| formula | space group | method | hydrogenic donor ionization energy ED [meV] | aB* of a hydrogen-like donor [angstrom] | static permittivity εs in the screened Coulomb potential of a point charge |
|---|---|---|---|---|---|
| K2PbIn2O6 | No. 63 | DFT (r2SCAN) | 98.5 | 8.6 | 8.7 |
| Mg2Ga2S5 | No. 164 | r2SCAN+rVV10 | 44.5 | 17.3 | 9.4 |